{"formula": "FeNi2Rh9", "sg": "P4/mmm", "xc": "r2SCAN meta-GGA", "average partial charge on iron by Bader partitioning [e]": 0.79, "average partial charge on nickel by Bader partitioning [e]": 0.28, "average partial charge on rhodium by Bader partitioning [e]": -0.15}
{"formula": "Ba8RhCuAu2", "sg": "P2/m", "xc": "r2SCAN meta-GGA", "average partial charge on barium by Bader partitioning [e]": 0.88, "average partial charge on rhodium by Bader partitioning [e]": -2.06, "average partial charge on copper by Bader partitioning [e]": -1.54, "average partial charge on gold by Bader partitioning [e]": -1.74}
{"formula": "Rh2ZnAl", "sg": "Pmma", "xc": "r2SCAN meta-GGA", "average partial charge on rhodium by Bader partitioning [e]": -1.27, "average partial charge on zinc by Bader partitioning [e]": 0.46, "average partial charge on aluminum by Bader partitioning [e]": 2.09}
{"formula": "BaZrV2O8", "sg": "C2/m", "xc": "r2SCAN meta-GGA", "average partial charge on barium by Bader partitioning [e]": 1.71, "average partial charge on zirconium by Bader partitioning [e]": 2.75, "average partial charge on vanadium by Bader partitioning [e]": 2.27, "average partial charge on oxygen by Bader partitioning [e]": -1.12}
{"formula": "Nd3Os", "sg": "Pnma", "xc": "r2SCAN meta-GGA", "average partial charge on neodymium by Bader partitioning [e]": 0.82, "average partial charge on osmium by Bader partitioning [e]": -2.47}
{"formula": "Ti2PtGe2", "sg": "C2/m", "xc": "r2SCAN meta-GGA", "average partial charge on titanium by Bader partitioning [e]": 1.38, "average partial charge on platinum by Bader partitioning [e]": -1.55, "average partial charge on germanium by Bader partitioning [e]": -0.61}
{"formula": "Ba2CdThTe5", "sg": "Cmc21", "xc": "r2SCAN+rVV10", "average partial charge on barium by Bader partitioning [e]": 1.42, "average partial charge on cadmium by Bader partitioning [e]": 0.52, "average partial charge on thorium by Bader partitioning [e]": 2.04, "average partial charge on tellurium by Bader partitioning [e]": -1.08}
{"formula": "Tl6Br3ClF2", "sg": "C2/m", "xc": "r2SCAN+rVV10", "average partial charge on thallium by Bader partitioning [e]": 0.72, "average partial charge on bromine by Bader partitioning [e]": -0.65, "average partial charge on chlorine by Bader partitioning [e]": -0.72, "average partial charge on fluorine by Bader partitioning [e]": -0.83}
{"formula": "Mo3CrGa2C2", "sg": "P3m1", "xc": "r2SCAN meta-GGA", "average partial charge on molybdenum by Bader partitioning [e]": 0.83, "average partial charge on chromium by Bader partitioning [e]": 1.04, "average partial charge on gallium by Bader partitioning [e]": -0.28, "average partial charge on carbon by Bader partitioning [e]": -1.49}
{"formula": "TlYS2", "sg": "R-3m", "xc": "r2SCAN+rVV10", "average partial charge on thallium by Bader partitioning [e]": 0.62, "average partial charge on yttrium by Bader partitioning [e]": 2.02, "average partial charge on sulfur by Bader partitioning [e]": -1.32}
{"formula": "Sr2Pd3InSb4", "sg": "P-4m2", "xc": "r2SCAN+rVV10", "average partial charge on strontium by Bader partitioning [e]": 1.43, "average partial charge on palladium by Bader partitioning [e]": -0.69, "average partial charge on indium by Bader partitioning [e]": 0.41, "average partial charge on antimony by Bader partitioning [e]": -0.30}
{"formula": "KU(BO3)2", "sg": "R-3", "xc": "r2SCAN+U", "average partial charge on potassium by Bader partitioning [e]": 0.89, "average partial charge on uranium by Bader partitioning [e]": 2.98, "average partial charge on boron by Bader partitioning [e]": 2.42, "average partial charge on oxygen by Bader partitioning [e]": -1.45}
{"formula": "HfTiZn", "sg": "P4/nmm", "xc": "r2SCAN meta-GGA", "average partial charge on zinc by Bader partitioning [e]": -1.17}
{"formula": "Fe2CoPt3", "sg": "Cmmm", "xc": "r2SCAN meta-GGA", "average partial charge on iron by Bader partitioning [e]": 0.79, "average partial charge on cobalt by Bader partitioning [e]": 0.54, "average partial charge on platinum by Bader partitioning [e]": -0.71}
{"formula": "Ag2CuBr2Cl", "sg": "Cmc21", "xc": "r2SCAN+rVV10", "average partial charge on silver by Bader partitioning [e]": 0.49, "average partial charge on copper by Bader partitioning [e]": 0.60, "average partial charge on bromine by Bader partitioning [e]": -0.49, "average partial charge on chlorine by Bader partitioning [e]": -0.60}
{"formula": "Zr5CoSn3", "sg": "P63/mcm", "xc": "r2SCAN meta-GGA", "average partial charge on zirconium by Bader partitioning [e]": 1.19, "average partial charge on cobalt by Bader partitioning [e]": -1.34, "average partial charge on tin by Bader partitioning [e]": -1.53}